crystal & symmetry & experiment & functional & remark & formation energy [eV/atom] \\
\hline
hexagonal perovskite RbMgH3 & P63/mmc & - & r²SCAN & - & -0.34 \\
Nb$_{2}$AlC MAX phase & P6$_{3}$/mmc, No. 194 & - & r²SCAN-L & - & -0.56 \\
CaB4O7 & P21/c & formation enthalpy = -798.8 kcal/mol (single crystal, 298 K) & GGA-PBE & - & -2.61 \\
Li9NS3 & Pm-3m & - & GGA-PBEsol & - & -1.08 \\
TiTaCN & P4/mmm, No. 123 & - & r²SCAN & - & -1.26 \\
Mo$_{3}$Cr$_{2}$ & P4/mmm, No. 123 & - & mBEEF & - & 0.16 \\
cubic V$_{3}$Si & - & formation enthalpy = -154.9 kJ/mol (cubic) & vdW-DF3-opt2 & - & -0.46 \\
SrTa$_{2}$O$_{6}$ & C2/m, No. 12 & - & MS-B86bl & - & -2.86 \\
Sn3Hf3C4Ge2 & Pmm2 & - & SevenNet-0 (machine-learned potential) & doubtful: it relaxed to a cell whose proportions differ from the given one's by over 8% & 0.12 \\
Pt$_{3}$SSe$_{5}$ & R3, No. 146 & - & r²SCAN+D3(BJ) & - & -0.45 \\
Sc$_{4}$ZnGa & P2$_{1}$/m, No. 11 & - & r²SCAN & - & -0.41 \\
WNi & Pmma, No. 51 & - & MS-PBEl & - & 0.05 \\
double perovskite Ba$_{2}$LuTaO$_{6}$ & - & - & HSE & - & -3.29 \\
TaAu$_{6}$Ni & P4/mmm, No. 123 & - & vdW-DF2 & - & 0.18 \\
Ga$_{2}$SeS$_{2}$ & I4$_{1}$md, No. 109 & - & r²SCAN+rVV10 & - & -0.77 \\
Y6Sb3Te2Se & C2/m & - & r²SCAN & - & -1.59 \\